First-principles data

| compound | space group | method | result |
|---|---|---|---|
| zinc-blende CdSe | F-43m | PBE | volume of the conventional unit cell (8 atoms) 238.6 Å³ |
| CaFe2O4-type strontium yttrium oxide | - | HSE06 | unit cell volume 408.0 Å³; number of atoms in the cell 28 |
| monoclinic Cu2SnO4 | C2/m, no. 12 | r2SCAN | unit cell volume (Z = 2) 164.8 Å³ |
| tetragonal CuBe2GaTe4 | I-42m, no. 121 | r2SCAN+rVV10 | unit-cell volume 393.6 Å³; number of formula units Z 2 |